{"formula": "strontium chromium oxide (Sr3CrO6)", "sg": "No. 36", "xc": "DFT-r2SCAN", "total spin moment [μB/formula unit]": 0.00}
{"formula": "chromium rhenium boride (CrReB)", "sg": "No. 127", "xc": "DFT-r2SCAN", "total spin moment [μB/formula unit]": 0.00}
{"formula": "Cu2Sn intermetallic", "sg": "No. 129", "xc": "vdW-DF3-opt2", "total spin moment [μB/formula unit]": 0.00}
{"formula": "thallium europium sulfide (TlEu2S3)", "sg": "No. 164", "xc": "r2SCAN+rVV10", "total spin moment [μB/formula unit]": 0.00}